First-principles data

r2SCAN gives Cs3FeSe4 (I4/mmm) (remark: not the ground state; doubtful: the cell isn't fully relaxed) a unit cell volume of 650.3 Å³ and a number of formula units Z of 2. r2SCAN predicts that TaNaAs2 (No. 122) has a cell volume (16 atoms) of 469.0 Å³ and a volume per atom of 29.31 Å³. r2SCAN+rVV10 gives C14H12MnN2O4S (P-1) a unit cell volume of 662.3 Å³ and a number of formula units Z of 2. r2SCAN+rVV10 predicts that CdTl2SiTe4 (No. 121) has a unit-cell volume of 503.7 Å³ and a number of atoms in the cell of 16. r2SCAN+rVV10 gives LaSrCsBr6 (No. 163) a unit cell volume of 775.1 Å³ and a number of formula units Z of 2. r2SCAN+U predicts that mullite-type Mn2BiO5 has a volume of the unit cell (Z = 4) of 374.1 Å³ and a volume per atom of 11.69 Å³. PBEsol predicts that Zr2InTlO6 (No. 38) has a cell volume of 398.2 Å³ and a number of formula units Z of 2. PBE+D3 gives Na3Li(SO4)2·6H2O (No. 161) a unit cell volume (hexagonal axes) of 1845 Å³, a number of formula units Z of 6 and a volume per atom of 9.610 Å³. rev-vdW-DF2 predicts that Au2Cs2Cl5 (No. 2) has a volume of the conventional unit cell (9 atoms) of 291.4 Å³ and a volume per atom of 32.38 Å³. optB88-vdW predicts that L10 titanium aluminide has a unit cell volume (Z = 1) of 32.24 Å³. SG4 gives Y4HfZrZn6 (C2/m) a volume of the conventional unit cell of 487.6 Å³ and a number of formula units Z of 2. r2SCAN predicts that MgAg2GeO4 (No. 82) has a volume of the unit cell (Z = 2) of 219.7 Å³. SCAN predicts that Pt2Mg2Ca (No. 139) has a volume of the conventional unit cell of 200.6 Å³ and a number of formula units Z of 2. PBEsol predicts that Mg3PbTeSSe2 (No. 8) has a unit-cell volume (16 atoms) of 455.2 Å³. r2SCAN+rVV10 gives Zr2Ge2SbTe (No. 129) a volume of the unit cell of 261.7 Å³, a number of formula units Z of 2 and a volume per atom of 21.81 Å³. SevenNet-0 (machine-learned potential) predicts that tetragonal yttrium oxychloride has a volume of the unit cell (6 atoms) of 104.2 Å³. HSEsol gives Ir7Fe5 (No. 65) (remark: not the ground state) a unit cell volume of 321.8 Å³, a number of atoms in the cell of 24 and a volume per atom of 13.41 Å³. PET-OMat-S (machine-learned potential) gives Ru3Si (No. 225) a cell volume (16 atoms) of 218.5 Å³ and a volume per atom of 13.65 Å³. PET-MAD-S 1.6 (machine-learned potential) predicts that Ti2WSi6 (C2/m) has a unit-cell volume of 247.0 Å³, a number of atoms in the cell of 18 and a volume per atom of 13.72 Å³. r2SCAN predicts that AlScCu2Sr2N2 (No. 74) has a volume of the unit cell of 593.6 Å³ and a number of atoms in the cell of 32. r2SCAN predicts that Ti2CaBaO6 (No. 38) has a cell volume of 245.0 Å³, a number of formula units Z of 2 and a volume per atom of 12.25 Å³. LAK gives CaSrAsI (No. 160) a volume of the unit cell (hexagonal axes, Z = 3) of 413.7 Å³ and a volume per atom of 34.48 Å³. r2SCAN+rVV10 gives ZnCdC2S6 (No. 148) a unit cell volume (hexagonal axes) of 549.9 Å³ and a number of formula units Z of 3. PBE gives NbFeCa2O6 (No. 25) a conventional cell volume of 124.9 Å³, a number of formula units Z of 1 and a volume per atom of 12.49 Å³.